Simulation summary

Calculations on bismuth orthotantalate (Cmcm, no. 63) with HSE06+BSE yield a binding energy of the lowest zero-momentum exciton of 0.718 eV, a reflectivity R(λ = 589 nm) of 14.50 % and a real refractive index (589 nm) of 2.230.
With r2SCAN meta-GGA, we obtain for In2Pd (I4/mcm, no. 140) a distance between the nearest palladium and indium atoms of 2.83 Å.
With r2SCAN meta-GGA, we obtain for YCu4In6 (I-42m) a formation energy of -0.18 eV/atom.
With r2SCAN+rVV10 with HSE06 band edges, we obtain for the tetragonal K2PtCl4(100)/rhombohedral Bi2Se3(0001) heterojunction a valence-band edge of K2PtCl4 above that of Bi2Se3 of 0.284 eV and a conduction-band edge of K2PtCl4 above that of Bi2Se3 of 3.13 eV.
With Boltzmann equation in PBEsol, we obtain for cubic aluminium nitride (F-43m, no. 216) (temperature: 300, grain: 20) a mean κ_L at 300 K (BTE, PBEsol) of 288.81 W/(m K), a PBEsol Boltzmann-transport lattice thermal conductivity κ_l along the lowest-κ direction at 300 K of 288.81 W/(m K), a ratio of highest to lowest directional lattice thermal conductivity at 300 K from the Boltzmann transport equation with PBEsol of 1.00, a mean frequency-normalised phonon broadening at 300 K from Boltzmann transport with the PBEsol functional of 0.19 %, a ratio of off-diagonal to total phonon thermal conductivity at 300 K in a PBEsol BTE calculation of 0.52 % and an orientation-averaged lattice thermal conductivity κ_lat including grain-boundary scattering (d = 20 nm, T = 300 K, PBEsol-BTE) of 38.14 W/(m K). When AlN (P63mc) is measured, the thermal conductivity is 170 W/(m K) (packaging ceramic).
Calculations on NaLiTcF6 (P-31c) with r2SCAN meta-GGA yield an n-type DOS effective mass of 37 m_0, a CB effective density of states at 300 K of 5.6e+21 per cm³, a spacing of the two lowest conduction bands in the spin channel of the CBM of 0.00 eV, a ΔE from CBM to opposite-spin CBM of 1.39 eV, a hole eff. mass of 35 m_0 and an effective hole mass for density of states calculations of 23 m_0.
With r2SCAN+rVV10, we obtain for Al2MgTe4 (R-3m, no. 166) an average volume per atom of 30.9 Å³/atom.
With r2SCAN meta-GGA, we obtain for ZnNi2Y7 (P4/mbm, no. 127) a total magnetic moment per atom of 0.07 μ_B/atom.
With r2SCAN meta-GGA, we obtain for Ba2BiCuO6 (I4/mmm) an average Bader volume of Ba of 22.0 Å³, an average Bader volume of Bi of 12.2 Å³, an average Bader volume of Cu of 8.2 Å³ and an average Bader volume of O of 12.9 Å³.
Calculations on C18H14O2S2 (P-1, no. 2) (at 2 GPa) with r2SCAN+D3(BJ)-ATM yield a harmonic mean of the directional hole effective masses of 1.341 m_0.
With r2SCAN meta-GGA, we obtain for zircon-type holmium(III) arsenate an rms displacement of Ho along c at 298 K of 0.057 Å, a root-mean-square displacement of holmium perpendicular to the c axis at 298 K of 0.066 Å, an rms displacement of As along c at 298 K of 0.052 Å, a root-mean-square displacement of arsenic perpendicular to the c axis at 298 K of 0.066 Å, an rms displacement of O along c at 298 K of 0.075 Å and a root-mean-square displacement of oxygen perpendicular to the c axis at 298 K of 0.095 Å.
Calculations on ordered Ga0.5Al0.5I2 (Pna21, no. 33) with r2SCAN meta-GGA yield an average volume per atom of 43.8 Å³/atom.
Calculations on AgMg11Ba (C2/m, no. 12) with r2SCAN meta-GGA yield an abs. cross section per particle volume (small sphere in water, 400–700 nm) of 11 μm²/μm³ and an abs. cross section per particle volume (small sphere in water, 700–1350 nm) of 2.7 μm²/μm³.
Calculations on NiBi2SbO8 (Cmmm, no. 65) with r2SCAN+U yield a C44 of 85.2 GPa, a C55 of 54.7 GPa and a C66 of 32.4 GPa.
With DFT (PBEsol), we obtain for Y3Ni3Sb4 (I-43d) a density of 7.54 g/cm³, a decomposition energy (negative if stable) of 13 meV atom⁻¹ and a density of states at the Fermi energy of 0.53 per eV per atom.
Calculations on a film of tetragonal MgF2(110) on monoclinic Nb2O5(100) with r2SCAN+rVV10 yield a work per unit area to separate the interface into two free surfaces of 0.80 J/m^2, a shortest distance across the interface of 2.09 Å and an interface dipole Δ of 0.45 eV.
With DFT (PBEsol), we obtain for Mo3Co5 (P4/mmm, no. 123) (remark: doubtful: it relaxed to a cell whose proportions differ from the given one's by over 8%) an average volume per atom of 12.1 Å³/atom.
With HSE06 hybrid DFT, we obtain for Ac2H5 (I41/amd, no. 141) a calculated energy gap including spin-orbit interaction of 0.00 eV.
With r2SCAN meta-GGA, we obtain for SrBa3Sb2O9 (P-1, no. 2) an n-type DOS effective mass of 0.44 m_0, a CB effective density of states at 300 K of 7.3e+18 per cm³, an energy offset of the second conduction band from the first of 0.65 eV, a hole eff. mass of 9.4 m_0, an effective hole mass for density of states calculations of 8.7 m_0 and a valence-band effective DOS at 300 K of 6.4e+20 per cm³.
With r2SCAN shifted to the HSE06 gap, we obtain for NpCr3Na4S8 (R-3m, no. 166) a refractive index in the long-wavelength limit of 2.75, an electronic contribution to the dielectric constant of 7.59, an optical birefringence (λ → ∞) of 0.595, a Δn(589 nm) of 0.966 and a photon energy at which the direct absorption coefficient reaches 1 μm⁻¹ of 1.25 eV.
Calculations on SnRb4O3 (Pbca, no. 61) with HSEsol yield a formation energy of -1.30 eV/atom.
With r2SCAN+U, we obtain for Zn2NpO2(PO4)2 (C2/m) a size of the spin moment per neptunium atom with spin-orbit interaction included of 0.79 μB and a total spin magnetic moment with spin-orbit coupling of 0.93 μB per formula unit.
Calculations on the (001) LaCa2SbO6 surface (P21/c, no. 14) (12.3 Å slab) with PBEsol+D3 (remark: doubtful: the cells may differ in a second way, such as a distortion that only some of them made, so their differences needn't come from the stated change) yield a surface electron affinity of 1.10 eV.
Calculations on C9H3N3 (P21, no. 4) with r2SCAN+rVV10 yield an energy above the hull (EAH) of 385 meV atom⁻¹, a cohesive energy (E_coh) of 5.78 eV/atom and a density of 1.33 g/cm³.